Formula  Symmetry  Case  Functional  Result
AuCuSiTe₄Zn  I-4  temperature: 300  Boltzmann equation in PET-MAD, on a structure that the potential relaxed and DFT didn't  mean lattice thermal conductivity κL at 300 K (BTE, machine learning potential) 1.00 W/(m·K); largest eigenvalue of the κl tensor at 300 K (MLIP + BTE) 1.10 W/(m·K); κL along the lowest-κ direction at 300 K (MLIP, BTE) 0.81 W/(m·K); lattice thermal conductivity anisotropy ratio κ_max/κ_min at 300 K (BTE, machine-learned potential) 1.35; average isotopically pure lattice thermal conductivity at 300 K (BTE, machine-learning potential) 1.01 W/(m·K); mean frequency-normalised phonon linewidth at 300 K from MLIP-based Boltzmann transport 5.14 %
Al₂Cu₂NiPtTi₂  P-4m2  -  SevenNet-0 (machine-learned potential)  minimum optical phonon frequency ω_min at the Γ point (imaginary modes negative) -36.85 cm^-1
CoFO  Pmmn  -  r2SCAN+U+rVV10  formation enthalpy -1.53 eV atom⁻¹
SrIn(PO4)2  C2/m  -  DFT-r2SCAN  g(EF) 0.42 per eV per atom